Hg3Cd8ZnS12 (mercury cadmium zinc sulfide) in P1 / HSEsol / unit-cell volume (24 atoms) 580.8 Å³
RuGe2 (ruthenium germanide) in P4/mmm / GGA-PBEsol / unit-cell volume 47.75 Å³ / number of formula units Z 1
hcp Os / vdW-DF-cx / unit-cell volume (2 atoms) 27.96 Å³
intermetallic Hg2Al in P21/m / N12 / unit-cell volume 129.8 Å³ / number of atoms in the cell 6 / volume per atom 21.63 Å³
Fe2AlVO6 (iron aluminum vanadium oxide) in R3 / r2SCAN+U / unit-cell volume (hexagonal axes) 291.6 Å³ / number of atoms in the cell 30
RbKZn2Sb2 (rubidium potassium zinc antimonide) in P-3m1 / PET-OMAD-S (machine-learned potential) / unit-cell volume 188.8 Å³ / number of atoms in the cell 6
scheelite-type NaTcO4 in I41/a / SevenNet-0 (machine-learned potential) / unit-cell volume (Z = 4) 354.6 Å³ / volume per atom 14.77 Å³
K2NbO3(OH) in Cm / r²SCAN / unit-cell volume (16 atoms) 215.5 Å³
RbLiTe (rubidium lithium telluride) in P4/nmm / r2SCAN+rVV10 / unit-cell volume 190.9 Å³ / number of formula units Z 2
body-centered cubic Al / r²SCAN / unit-cell volume 32.42 Å³ / number of atoms in the cell 2 / volume per atom 16.21 Å³
AgSbCl4 in P3m1 / PBE+D3(BJ) / unit-cell volume 160.3 Å³ / number of atoms in the cell 6
intermetallic CdSnBi2 in Fm-3m / PET-MAD-S 1.6 (machine-learned potential) / unit-cell volume 450.7 Å³ / number of atoms in the cell 16
intermetallic Sc3WZn2 in P4/mmm / HSE12s (remark: doubtful: it relaxed to a cell whose proportions differ from the given one's by over 8%) / unit-cell volume (6 atoms) 113.3 Å³
intermetallic Zr2Pd in I4/mcm / GGA-PBEsol / unit-cell volume 234.4 Å³ / number of atoms in the cell 12
Fe3Se3S in R-3m / SevenNet-0 (machine-learned potential) / unit-cell volume (hexagonal axes) 730.6 Å³ / number of formula units Z 6
diamond cubic Si in Fd-3m / SCAN / unit-cell volume 160.4 Å³ / number of atoms in the cell 8
Sc2CuSi2 (scandium copper silicide) in P4/mbm / r²SCAN / unit-cell volume 165.5 Å³ / number of atoms in the cell 10
KMnS2 (potassium manganese sulfide) in C2/c / SevenNet-0 (machine-learned potential) / unit-cell volume 399.8 Å³ / number of formula units Z 4
Y2CuAgSn in Pm / r2SCAN+D3(BJ)-ATM / unit-cell volume 111.0 Å³ / number of formula units Z 1
Ga7AlSe5S3 in P3m1 / HSE06+D3 / unit-cell volume 384.3 Å³ / number of atoms in the cell 16 / volume per atom 24.02 Å³
VMn4CdO8 (vanadium manganese cadmium oxide) in C2 / PBE+U / unit-cell volume 700.0 Å³ / number of atoms in the cell 56
4H-GeC / r²SCAN / unit-cell volume 95.23 Å³ / number of atoms in the cell 8 / volume per atom 11.90 Å³
CaAg2SiS4 in I222 / r²SCAN / unit-cell volume 339.5 Å³ / number of atoms in the cell 16
CuNiMnO4 (copper nickel manganese oxide) in P4122 / r2SCAN+U / unit-cell volume (28 atoms) 282.5 Å³